Compound & Symmetry & System & Functional & Remark & Result \\
\hline
Ti3WAl2C2 & P3m1 & - & WC & - & density of states within about 0.2 eV of the Fermi energy 0.356 states/eV per atom \\
niobium nitride (NbN) & P6_3mc, No. 186 & - & DFT (r2SCAN) & - & density of states within about 0.2 eV of the Fermi energy 0.255 states/eV per atom; ⟨vF⟩ 3.239 10⁵ m/s; relative energy vs. the P63/mmc polymorph 408.0 meV atom⁻¹ \\
hcp Sc & P63/mmc & -3% uniaxial strain along [0001] & DFT (r2SCAN) & - & density of states within about 0.2 eV of the Fermi energy 1.811 states/eV per atom; ⟨vF⟩ 2.553 10⁵ m/s; isotropically averaged Drude plasma energy 3.961 eV; intraband plasma frequency ωp (E ∥ ab) 3.283 eV; Drude ħω_p (c-axis component) 5.051 eV; directionally averaged resistivity–mean free path product 8.999 10⁻¹⁶ Ω m² \\
hcp cadmium & P6_3/mmc, No. 194 & +1.5% biaxial strain parallel to (10-10), zero out-of-plane strain & RPBE+D3 & doubtful & density of states within about 0.2 eV of the Fermi energy 0.319 states/eV per atom; strain energy per atom 1.632 meV atom⁻¹ \\
B2 LuAu & Pm-3m & - & DFT-PBE & - & density of states within about 0.2 eV of the Fermi energy 0.479 states/eV per atom; ⟨vF⟩ 7.146 10⁵ m/s; isotropically averaged Drude plasma energy 5.837 eV; directionally averaged resistivity–mean free path product 11.56 10⁻¹⁶ Ω m² \\
C15 YIr2 & Fd-3m & - & DFT (r2SCAN) & - & density of states within about 0.2 eV of the Fermi energy 0.563 states/eV per atom; isotropically averaged Drude plasma energy 2.553 eV; directionally averaged resistivity–mean free path product 25.11 10⁻¹⁶ Ω m² \\
Mo2Ta & Fmmm, No. 69 & - & rev-vdW-DF2 & - & density of states within about 0.2 eV of the Fermi energy 0.516 states/eV per atom; ⟨vF⟩ 7.731 10⁵ m/s \\
Al2CuIr & P4/mmm, No. 123 & - & DFT-PBEsol & - & density of states within about 0.2 eV of the Fermi energy 0.268 states/eV per atom; ⟨vF⟩ 7.135 10⁵ m/s; polycrystalline shear modulus in the Voigt-Reuss-Hill approximation 82.59 GPa; Hill Young's modulus EH 215.1 GPa; elastic constant C11 266.6 GPa; elastic constant C12 134.6 GPa \\